| formula | space group | observed | theory | heat of formation [eV/atom] |
|---|---|---|---|---|
| chalcopyrite ZnSnAs2 | - | formation enthalpy = -58.6 kJ/mol | r²SCAN+rVV10 | -0.2 |
| CuMg2Mn3O8 | C2/m | - | r²SCAN | -2.1 |
| Ti2OF5 | Imm2 | - | r²SCAN+U | -3.6 |
| LaSc3As4 | Pm-3m | - | PET-OMAD-S (machine-learned potential) | -1.3 |
| Li3LuBi2 | P-3m1 | - | HSE | -0.7 |
| KNaSn2I6 | R3 | - | r²SCAN | -0.9 |
| BaMnSbF | P4/nmm | - | r²SCAN+rVV10 | -2.1 |
| Tl4SrV2O8 | R-3m | - | r²SCAN+rVV10 | -2.1 |